r2SCAN meta-GGA predicts that FeAu₄ in I4/m, tetragonal has a formation energy from the elements of 0.06 eV/atom.
r2SCAN meta-GGA predicts that a NiGa contact to Cd₂SeTe(001) has an interface energy per unit area of 1.05 J/m^2.
LAK predicts that GaB₂N₂As in Fmm2, orthorhombic has a mh* (harmonic average over directions) of 0.955 m_0.
r2SCAN with HSE06 band edges predicts that an oxygen interstitial in InGaO₃ II (at the defect's most favorable μ limit) has a defect formation energy of the +2 charge state for EF at the valence band edge of 1.93 eV, a defect formation energy of the +1 charge state for EF at the valence band edge of 2.37 eV, a defect formation energy of the 0 charge state for EF at the valence band edge of 3.51 eV, a defect formation energy of the -1 charge state for EF at the valence band edge of 6.39 eV and a defect formation energy of the -2 charge state for EF at the valence band edge of 8.81 eV.
r2SCAN meta-GGA predicts that HoCoGa5 in P4/mmm has a modulus of rigidity of 62.2 GPa, a Young modulus of 154 GPa, a Poisson's ratio ν of 0.24, a crystallographic density Dx of 8.11 g/cm³, a bulk modulus −V(∂P/∂V) of 98.5 GPa and a Ranganathan–Ostoja-Starzewski anisotropy index of 0.08.
r2SCAN meta-GGA predicts that Zr₃Ta₄ in I4/mmm, tetragonal has a ρλ figure of merit along the worst transport axis of 19.0 ×10⁻¹⁶ Ω m².
HSE06 with spin–orbit coupling predicts that electrons in MgSe2O5 in Pbcn has a (S²σ/τ)_max at T = 300 K of 4.9 ×10¹⁰ W/(m K² s), a (S²σ/τ)_max at T = 600 K of 11 ×10¹⁰ W/(m K² s) and a (S²σ/τ)_max at T = 900 K of 16 ×10¹⁰ W/(m K² s).
r2SCAN meta-GGA gives Ba3ScHf2O9 in P-3m1 a normalized volume derivative of the magnetic moment, (V/M)(dM/dV) of 0.39 and a bulk modulus −V(∂P/∂V) of 152 GPa.
r2SCAN with spin–orbit coupling predicts that electrons as charge carriers in TiSn₃O₈ in Immm, orthorhombic has a thermopower at 600 K for a doping level of 1e+18 cm⁻³ of -672 μV/K, a thermopower at 600 K for a doping level of 1e+19 cm⁻³ of -474 μV/K, a thermopower at 600 K for a doping level of 1e+20 cm⁻³ of -283 μV/K and a thermopower at 600 K for a doping level of 1e+21 cm⁻³ of -121 μV/K.
r2SCAN+rVV10 gives Fr₂NaSb in P6₃/mmc, hexagonal an E_hull of 0.0 meV atom⁻¹, a crystallographic density Dx of 5.21 g/cm³ and a formation energy with SOC of -0.523 eV/atom.
r2SCAN meta-GGA predicts that Mg₂Fe₂Ge₂N in C2/m, monoclinic has a bulk elastic modulus of 100 GPa.
r2SCAN+rVV10 with HSE06 band edges predicts that a selenium interstitial in CdZnSe₂ in P3m1, trigonal (at the defect's most favorable μ limit) has a defect formation energy of the +2 charge state for EF at the valence band edge of 1.26 eV, a defect formation energy of the 0 charge state for EF at the valence band edge of 1.31 eV, a defect formation energy of the -1 charge state for EF at the valence band edge of 3.51 eV and a defect formation energy of the -2 charge state for EF at the valence band edge of 5.35 eV.
HSE06+D3 predicts that tetragonal CHN (under 2 GPa pressure) has an a-axis lattice constant of 4.043 angstrom, a c-axis lattice parameter of 4.189 angstrom, a crystallographic density Dx of 1.311 g/cm³, a mean nearest-neighbour distance of 1.105 angstrom, a shortest C–neighbor distance in the first coordination shell of 1.083 angstrom and a d_max from C to its first coordination shell of 1.149 angstrom. Measurements on CHN (phase I (tetragonal, high-temperature), I4mm) at ambient pressure find a = 4.63, c = 4.34 Å (diffraction).
r2SCAN with HSE06 band edges gives an aluminum vacancy in Sr₃Al₃Ge₂SbO₁₄ in P321, trigonal a 300 K emission peak width (FWHM) for capture of a CBM electron by the -2 charge state of 0.75 eV.
r2SCAN+rVV10 gives melt-quenched amorphous C₉₅H₅ (ρ = 3.457 g/cm³) (remark: a learned potential made the glass) a Young modulus of 994.394 GPa, an average coordination number of 3.907, an average bond distance of 1.513 angstrom, a per-atom formation energy of 0.565 eV/atom and a hydrostatic stress (compression positive) of 32.347 GPa.
r2SCAN+U predicts that Ba₄SrU₃O₁₂ in C2, monoclinic has an effective hole mass mh parallel to [101] of 48 m_0.
r2SCAN, with independent particles gives MoB4 in P63/mmc an optical constant k of the film at 365 nm of 1.80 and an optical constant n of the film at a wavelength of 365 nm of 2.89.
r2SCAN meta-GGA gives MgZr₂Fe in P4/mmm, tetragonal a calculated band gap of 0.00 eV.
r2SCAN+rVV10 predicts that barium thiosilicate (Ba₂SiS₄) in Pnma, orthorhombic has a Si-site Vzz of 0.55 ×10²¹ V/m² and a Si-site field-gradient asymmetry parameter of 0.16.
HSE06 hybrid DFT gives a calcium-on-zirconium antisite defect in orthorhombic perovskite calcium zirconium sulfide (remark: further charges may be stable) a (0/-2) charge transition level above the VBM of 0.41 eV and a (0/-2) charge transition level below the CBM of 1.62 eV.
r2SCAN meta-GGA gives Ra₂CeIrO₆ in Fm3̄m, cubic an unscreened plasma frequency of 1.84 eV, an rms Fermi velocity ⟨v_F²⟩^(1/2) of 2.27 ×10⁵ m/s, a λ × ρ0 of 34.0 ×10⁻¹⁶ Ω m² and a spin polarization of the current of -100 %.
MS2 gives YBa₂Ag₃O₆ in P4/mmm, tetragonal (under 4 GPa pressure) a density of electronic states g(E) within roughly 0.4 eV on either side of the Fermi level of 0.105 states/eV per atom.
r2SCAN-L gives gallium on the indium site in PtIn₂ in Fm3̄m, cubic (substituted fraction x = 1/16) a density of electronic states g(E) within roughly 0.4 eV on either side of the Fermi level of 0.414 states/eV per atom.
r2SCAN meta-GGA gives Rb₂CuBrF₆ in I4/mmm, tetragonal an E_hull of 63 meV atom⁻¹, an energy of cohesion of 3.23 eV/atom and a crystallographic density Dx of 3.92 g/cm³.
HSE06 hybrid DFT gives Os6AlSi in P4/mmm a cell volume per atom of 13.8 Å3/atom.
HSE06 hybrid DFT gives hafnium on the indium site (site 6 of 8) in In₂AsSb in Cm, monoclinic (substituted fraction x = 1/24) a calculated occupied-unoccupied gap of 0.000 eV.
r2SCAN+rVV10 with HSE06 band edges predicts that C on Sb's site in zinc-blende GaSb in F-43m (in the growth that favours it most) has a defect formation energy with EF halfway between the VBM and CBM of 1.96 eV.
rVV10 gives C₂H₆Cl₅SeTa in Cmc2₁, orthorhombic (remark: doubtful) a conduction-band effective mass of 4.30 m_0.
r2SCAN meta-GGA predicts that BaLa₂Mg₃ in P4/mmm, tetragonal has an orbital-resolved DOS at EF for Ba 5d (eV⁻¹ per Ba atom) of 1.35, an orbital-resolved DOS at EF for La 5d (eV⁻¹ per La atom) of 1.38 and an orbital-resolved DOS at EF for La 4f (eV⁻¹ per La atom) of 0.12.
HSE06 with spin–orbit coupling gives the InGaP (56.25% In)–InGaAs (50% In) heterointerface, (110) orientation, at the in-plane lattice constant of AlAs₀.₆₈₇₅Sb₀.₃₁₂₅ a conduction band offset of In₀.₅Ga₀.₅As with respect to In₀.₅₆₂₅Ga₀.₄₃₇₅P of -0.277 eV, a valence band offset of In₀.₅₆₂₅Ga₀.₄₃₇₅P with respect to In₀.₅Ga₀.₅As of -0.420 eV, a calculated energy gap of In₀.₅₆₂₅Ga₀.₄₃₇₅P of 1.42 eV and a calculated energy gap of In₀.₅Ga₀.₅As of 0.722 eV.
r2SCAN shifted to the HSE06 gap gives CsBrF2 in Pnma a n∞ of 1.58, a high-frequency dielectric constant ε∞ of 2.49, a refractive index n (λ = 589 nm) of 1.60, a zero-frequency electronic birefringence Δn(0) of 0.173, a birefringence at 589 nm of 0.188 and an Abbe no. of 42.
r2SCAN+rVV10 gives RbK₃Au₂As₂ in Pm, monoclinic (remark: without LO-TO splitting) a top zone-centre optical mode of 214 cm^-1.